First-principles data

orthorhombic ThAl [Cmcm] | DFT-r2SCAN | unit cell volume (8 atoms) 215.8 Å³
tetragonal KMgAs [P4/nmm] | r2SCAN+rVV10 | unit cell volume 158.0 Å³ | number of formula units Z 2 | volume per atom 26.34 Å³
monoclinic Ag2CdSiSeTe3 [Cm] | DFT-PBEsol | unit cell volume (16 atoms) 464.1 Å³
tetragonal Ta4AlW5 [P4/mmm] | DFT-HSE06 | unit cell volume (Z = 1) 164.9 Å³
tetragonal Li9Ti2Ag7 [P4mm] | DFT-r2SCAN | unit cell volume 295.9 Å³ | number of atoms in the cell 18 | volume per atom 16.44 Å³
cubic Ti3GeO [Pm-3m] | r2SCAN+rVV10 | unit cell volume 68.05 Å³ | number of atoms in the cell 5 | volume per atom 13.61 Å³
Fe3Ir [P4/mmm] | DFT-r2SCAN | unit cell volume 50.96 Å³ | number of atoms in the cell 4
tetragonal SrHCl (strontium hydride chloride) [P4/nmm] | r2SCAN+rVV10 | unit cell volume (6 atoms) 115.4 Å³ | volume per atom 19.23 Å³
chalcopyrite copper aluminum selenide | DFT-HSE06 | unit cell volume 350.9 Å³ | number of formula units Z 4
chalcopyrite zinc tin diphosphide | rev-vdW-DF2 | unit cell volume 374.9 Å³ | number of atoms in the cell 16
hexagonal SrBi [P63/mmc] | DFT-PBE | unit cell volume 161.4 Å³ | number of formula units Z 2 | volume per atom 40.35 Å³
monoclinic Si4GeC [Pm] | DFT-PBEsol | unit cell volume (Z = 2) 194.5 Å³
tetragonal LaAgOTe [P4/nmm] | DFT-r2SCAN | unit cell volume (Z = 2) 179.2 Å³
tetragonal Pt5CuP [P4/mmm] | DFT (LDA) | unit cell volume 100.9 Å³ | number of atoms in the cell 7
tetragonal NbIr [P4/mmm] | PET-OMAD-S (machine-learned potential) | unit cell volume 31.13 Å³ | number of atoms in the cell 2
monoclinic BaO4 [C2/c] | DFT-r2SCAN | unit cell volume (Z = 4) 280.1 Å³